First-principles data

Ru3TiB2 (space group No. 156)
functional: r2SCAN meta-GGA
crystallographic density D_x: 9.22 g/cc
energy relative to competing phases: 102 meV/atom
atomisation energy per atom: 6.45 eV per atom
D(E_F): 0.52 per eV per atom

Cu3CrTe2S2 (space group Cmm2)
functional: r2SCAN meta-GGA
crystallographic density D_x: 5.19 g/cc
energy relative to competing phases: 116 meV/atom
atomisation energy per atom: 3.52 eV per atom
D(E_F): 0.27 per eV per atom

Ru2Dy5Te2 (space group No. 64)
functional: r2SCAN+rVV10
crystallographic density D_x: 9.18 g/cc
energy relative to competing phases: 12 meV/atom
D(E_F): 0.39 per eV per atom

Ti4N5 (space group No. 87)
functional: r2SCAN meta-GGA
crystallographic density D_x: 4.74 g/cc
energy relative to competing phases: 43 meV/atom
atomisation energy per atom: 6.46 eV per atom
D(E_F): 0.22 per eV per atom

Pt4ZrMg3 (space group No. 123)
functional: r2SCAN meta-GGA
crystallographic density D_x: 12.2 g/cc

Mo2Sc2C3 (space group No. 12)
functional: r2SCAN meta-GGA
crystallographic density D_x: 5.79 g/cc
energy relative to competing phases: -65 meV/atom
atomisation energy per atom: 6.55 eV per atom
D(E_F): 0.32 per eV per atom

ZrErSbO5 (space group No. 13)
functional: r2SCAN meta-GGA
crystallographic density D_x: 6.62 g/cc
energy relative to competing phases: 94 meV/atom

PdPtRhV (space group No. 99)
functional: r2SCAN meta-GGA
crystallographic density D_x: 13.29 g/cc
average nearest-neighbor distance: 2.632 Å
unit-cell parameter a: 2.717 Å
lattice parameter c: 7.707 Å
⟨d⟩ from the V site to its 12 NNs: 2.651 Å

amorphous Zn48Mg30In12Ga10 oxide
functional: r2SCAN+rVV10
remark: a learned potential made the glass
mass density ρ_m: 4.99 g/cc

CrKRb2I6 (space group No. 164)
functional: HSE06 hybrid DFT
crystallographic density D_x: 3.380 g/cc
average nearest-neighbor distance: 3.032 Å
unit-cell parameter a: 8.218 Å
lattice parameter c: 8.599 Å
⟨d⟩ from the K site to its 6 NNs: 3.507 Å

Nb8Al7MnO31F (space group No. 8)
functional: r2SCAN meta-GGA
crystallographic density D_x: 4.33 g/cc
energy relative to competing phases: 30 meV/atom
atomisation energy per atom: 6.54 eV per atom

InCdSbSe (space group No. 160)
functional: r2SCAN meta-GGA
crystallographic density D_x: 5.513 g/cc
average nearest-neighbor distance: 2.712 Å
unit-cell parameter a: 4.518 Å
lattice parameter c: 21.88 Å
⟨d⟩ from the Sb site to its 4 NNs: 2.786 Å

ScMgCeN3 (space group No. 44)
functional: r2SCAN meta-GGA
crystallographic density D_x: 5.36 g/cc
energy relative to competing phases: 51 meV/atom
atomisation energy per atom: 5.57 eV per atom

CdMg4Te5 (space group No. 82)
functional: r2SCAN+rVV10
crystallographic density D_x: 4.19 g/cc
energy relative to competing phases: 2 meV/atom
atomisation energy per atom: 3.02 eV per atom

a-SiO2-Al2O3-B2O3 (19.3 mol% Al2O3 and 14 mol% B2O3, balance SiO2)
functional: r2SCAN+rVV10
remark: a learned potential made the glass
mass density ρ_m: 2.27 g/cc

Pd2CoFeAs2 (space group No. 115)
functional: r2SCAN meta-GGA
crystallographic density D_x: 9.28 g/cc
energy relative to competing phases: 110 meV/atom
atomisation energy per atom: 4.09 eV per atom
D(E_F): 0.35 per eV per atom